high-temperature barium germanate, XPS O 1s signal, reference: IrO2, in space group 136; DFT (r2SCAN); binding energy relative to the valence band maximum 528.24 eV; BE shift -1.76 eV; initial-state CLS -3.78 eV; final-state screening contribution to the chemical shift 2.02 eV
tetragonal BST50 (BaSrTi2O6) (space group I4mm, No. 107), XPS Sr 3d signal, reference: strontium, in space group 225; DFT (r2SCAN); binding energy relative to the valence band maximum 131.70 eV; BE shift -2.50 eV; initial-state CLS -4.04 eV; final-state screening contribution to the chemical shift 1.54 eV
tetragonal vanadyl molybdate (VMoO5) (space group P4/n, No. 85), XPS V 2p3/2 signal; r2SCAN+U; binding energy relative to the valence band maximum 517.02 eV
wurtz-stannite Cu2HgSiS4, XPS S 2p signal, reference: 2H-TaS2, in space group 194; DFT (r2SCAN); binding energy relative to the valence band maximum 162.25 eV; BE shift 1.44 eV; initial-state CLS 0.95 eV; final-state screening contribution to the chemical shift 0.49 eV
2H-molybdenum diselenide, XPS Mo 3d signal, reference: molybdenum, in space group 229; DFT (r2SCAN); binding energy relative to the valence band maximum 228.23 eV; BE shift 0.33 eV; initial-state CLS 0.20 eV; final-state screening contribution to the chemical shift 0.13 eV
Y2VO5 (space group C2/c), Y 3d5/2 core level; hybrid DFT (HSE06); binding energy relative to the valence band maximum 155.33 eV
α-silicon nitride (space group P31c, No. 159), XPS Si 2p signal, reference: silicon, in space group 227; DFT (r2SCAN); binding energy relative to the valence band maximum 100.22 eV; BE shift 1.43 eV; initial-state CLS -0.16 eV; final-state screening contribution to the chemical shift 1.59 eV
HfZrO4 (space group Cmmm), O 1s core level, reference: IrO2, in space group 136; DFT (r2SCAN); binding energy relative to the valence band maximum 528.05 eV; BE shift -1.95 eV; initial-state CLS -3.56 eV; final-state screening contribution to the chemical shift 1.62 eV
In2TeS2 (space group I41md), In 3d5/2 core level; hybrid DFT (HSE06); binding energy relative to the valence band maximum 441.21 eV
monoclinic Sr2CoMoO6 (space group C2/m, No. 12), XPS Co 2p3/2 signal; r2SCAN+U; binding energy relative to the valence band maximum 780.45 eV
tetragonal BiGaTeCl4 (space group I-4, No. 82), XPS Bi 4f7/2 signal; hybrid DFT (HSE06); binding energy relative to the valence band maximum 155.65 eV
tetragonal CaV4O9 (space group P4/n, No. 85), XPS V 2p3/2 signal; r2SCAN+U; binding energy relative to the valence band maximum 516.81 eV
TiSn3O8 (space group Immm), Sn 3d core level, reference: white tin, in space group 141; DFT (r2SCAN); binding energy relative to the valence band maximum 484.61 eV; BE shift -0.29 eV; initial-state CLS -2.02 eV; final-state screening contribution to the chemical shift 1.73 eV
trigonal BaCa2MgSi2O8 (space group P-3, No. 147), XPS Mg 2p signal, reference: magnesium, in space group 194; DFT (r2SCAN); binding energy relative to the valence band maximum 48.08 eV; BE shift -1.42 eV; initial-state CLS -3.93 eV; final-state screening contribution to the chemical shift 2.51 eV
orthorhombic La3MoO7 (space group Pmn21, No. 31), XPS O 1s signal; r2SCAN+U; binding energy relative to the valence band maximum 528.94 eV
rhombohedral indium gallium zinc oxide (ZnInGaO4) (space group R3m, No. 160), XPS O 1s signal, reference: IrO2, in space group 136; DFT (r2SCAN); binding energy relative to the valence band maximum 528.64 eV; BE shift -1.36 eV; initial-state CLS -2.89 eV; final-state screening contribution to the chemical shift 1.54 eV